Fm-3m Na2O(110) on Immm Na2PtO2(001) was studied in r2SCAN+rVV10, where its ideal work of separation (W_sep) equals 0.685 J/m^2, its minimum atom–atom distance between film and substrate equals 2.21 Å and its interfacial dipole shift equals -0.122 eV.
Within r2SCAN+rVV10, tetragonal BST50(100) [perovskite (110)]/orthorhombic perovskite yttrium scandate (100) is found to have an ideal work of separation (W_sep) of 2.87 J/m^2, a minimum atom–atom distance between film and substrate of 1.90 Å and an interfacial dipole shift of 0.22 eV.
cubic TaIr₃(100)/fcc copper(100), fit 2 was studied in r2SCAN+rVV10, where its ideal work of separation (W_sep) equals 4.11 J/m^2, its minimum atom–atom distance between film and substrate equals 2.48 Å and its contact potential across the interface equals 0.636 eV.
Within r2SCAN+rVV10, cubic cobalt monosilicide (100)/cubic SnF₃(100) (remark: this method failed a lab check: work of separation) is found to have an ideal work of separation (W_sep) of 0.52 J/m^2.
cubic strontium titanate (110)/cubic lanthanum hafnate (110) was studied in r2SCAN+rVV10, where its ideal work of separation (W_sep) equals 1.03 J/m^2, its minimum atom–atom distance between film and substrate equals 2.01 Å and its interfacial dipole shift equals 0.75 eV.
Within r2SCAN+rVV10, Fm-3m TiN(100) on P6/mmm AlB2(0001), fit 3 is found to have an ideal work of separation (W_sep) of 1.98 J/m^2, a minimum atom–atom distance between film and substrate of 2.39 Å and a contact potential across the interface of -3.14 eV.
the copper aluminum oxide (01−12)/palladium(111) interface was studied in r2SCAN+rVV10 (remark: this method failed a lab check: a work of adhesion's change between two substrates), where its separation work equals 1.42 J/m^2, its adhesion energy W_ad (capped at twice the metal's surface energy) equals 1.42 J/m^2 and its angle of contact equals 104 degrees.
Within r2SCAN+rVV10, orthorhombic tungsten ditelluride (001)/triclinic HZO(110) [baddeleyite (110)] (remark: this method failed a lab check: work of separation) is found to have an ideal work of separation (W_sep) of 0.42 J/m^2.
Within r2SCAN+rVV10, delafossite PtCoO₂(01-12)/tetragonal Sr₂ZnN₂(110) (remark: this method failed a lab check: work of separation) is found to have an ideal work of separation (W_sep) of 1.58 J/m^2.
cubic lanthanum hexaboride (111)/cubic holmium monotelluride (100) was studied in r2SCAN+rVV10, where its ideal work of separation (W_sep) equals 1.14 J/m^2, its minimum atom–atom distance between film and substrate equals 2.43 Å and its contact potential across the interface equals 0.49 eV.
Within r2SCAN+rVV10, rhombohedral RbLaO₂(0001)/cubic cesium tellurium bromide (111) is found to have an ideal work of separation (W_sep) of 0.29 J/m^2, a minimum atom–atom distance between film and substrate of 3.50 Å and an interfacial dipole shift of -2.00 eV.
Within r2SCAN+rVV10, orthorhombic Bi₂GeO₅(110)/orthorhombic LaAsTe(100) is found to have an ideal work of separation (W_sep) of 1.22 J/m^2, a minimum atom–atom distance between film and substrate of 2.37 Å and an interfacial dipole shift of 0.41 eV.
cubic iron(110)/trigonal Ni₂In₃(01-11) was studied in r2SCAN+rVV10, where its ideal work of separation (W_sep) equals 2.84 J/m^2, its minimum atom–atom distance between film and substrate equals 2.37 Å and its contact potential across the interface equals 0.77 eV.
trigonal Sb₂Te(0001)/orthorhombic AlGaN₂(100) [wurtzite (11-20)] was studied in r2SCAN+rVV10 (remark: this method failed a lab check: work of separation), where its ideal work of separation (W_sep) equals 0.577 J/m^2.
Cd(0001) on Pb-ended PbTiO3(100) (tetragonal perovskite structure) was studied in r2SCAN+rVV10 (remark: this method failed a lab check: a work of adhesion's change between two substrates), where its separation work equals 0.55 J/m^2, its adhesion energy W_ad (capped at twice the metal's surface energy) equals 0.55 J/m^2 and its angle of contact equals 79 degrees.
Within r2SCAN+rVV10, cubic ZrMo₂(111)/orthorhombic lead(II) oxide (100) (remark: this method failed a lab check: work of separation) is found to have an ideal work of separation (W_sep) of 1.71 J/m^2.
Within r2SCAN+rVV10, Fm-3m TiN(100) on Pmmn Cu3Al(001) is found to have an ideal work of separation (W_sep) of 1.66 J/m^2, a minimum atom–atom distance between film and substrate of 2.03 Å and a contact potential across the interface of -1.95 eV.
Within r2SCAN+rVV10, the tantalum pentoxide (100)/CuZn(110) interface (remark: this method failed a lab check: a work of adhesion's change between two substrates) is found to have a separation work of 0.71 J/m^2, an adhesion energy W_ad (capped at twice the metal's surface energy) of 0.71 J/m^2 and an angle of contact of 124 degrees.
Within r2SCAN+rVV10, MgCu2-type YPt₂(110)/cubic titanium nitride (100) is found to have an ideal work of separation (W_sep) of 1.90 J/m^2, a minimum atom–atom distance between film and substrate of 2.18 Å and a contact potential across the interface of 1.66 eV.
cubic barium sulfide (100)/tetragonal barium trisulfide (001) was studied in r2SCAN+rVV10, where its ideal work of separation (W_sep) equals 0.291 J/m^2, its minimum atom–atom distance between film and substrate equals 3.24 Å and its interfacial dipole shift equals -0.423 eV.
Within r2SCAN+rVV10, Cr(110) on BaO-ended BaZrO3(001) (cubic perovskite structure) (remark: this method failed a lab check: a work of adhesion's change between two substrates) is found to have a separation work of 1.06 J/m^2, an adhesion energy W_ad (capped at twice the metal's surface energy) of 1.06 J/m^2 and an angle of contact of 131 degrees.
P-3m1 SrMg2Sb2(0001) on C2/c Y2SiO5(11-1) was studied in r2SCAN+rVV10, where its ideal work of separation (W_sep) equals 1.14 J/m^2, its minimum atom–atom distance between film and substrate equals 1.97 Å and its interfacial dipole shift equals 1.56 eV.
P63/mmc InGaO3(10-12) on Fm-3m SrTe(100) was studied in r2SCAN+rVV10, where its ideal work of separation (W_sep) equals 0.848 J/m^2, its minimum atom–atom distance between film and substrate equals 2.34 Å and its interfacial dipole shift equals 1.32 eV.
cubic zinc gallate (110)/cubic zinc selenide (110) was studied in r2SCAN+rVV10, where its ideal work of separation (W_sep) equals 1.00 J/m^2, its minimum atom–atom distance between film and substrate equals 1.97 Å and its interfacial dipole shift equals -0.11 eV.